Calculated properties

When tetragonal YAl$_{6}$ (P4/nbm, tetragonal) is calculated with DFT (r2SCAN), the elastic constant (C11) is 125 GPa, the elastic constant (C12) is 37.3 GPa, the elastic constant (C13) is 41.6 GPa, the elastic constant (C33) is 206 GPa, the elastic constant (C44) is 50.4 GPa and the elastic constant (C66) is 7.3 GPa. We ran DFT (r2SCAN) on rhombohedral Mg$_{6}$In$_{8}$Ga (R$\bar{3}$, rhombohedral) and found that its elastic constant (C15) is 2.4 GPa. We ran DFT (r2SCAN) on triclinic DyMoO$_{4}$Br (P$\bar{1}$, triclinic) and found that its elastic constant (C24) is -2.1 GPa, its elastic constant (C25) is 0.6 GPa, its elastic constant (C26) is 7.6 GPa, its elastic constant (C34) is 3.7 GPa, its elastic constant (C35) is 5.4 GPa and its elastic constant (C36) is 1.1 GPa. We ran DFT (r2SCAN) on tetragonal La$_{2}$ScRh$_{4}$Ge$_{3}$ (P$\bar{4}$m2, tetragonal) and found that its elastic constant (C11) is 184 GPa, its elastic constant (C12) is 105 GPa, its elastic constant (C13) is 104 GPa, its elastic constant (C33) is 176 GPa, its elastic constant (C44) is 37.3 GPa and its elastic constant (C66) is 60.3 GPa.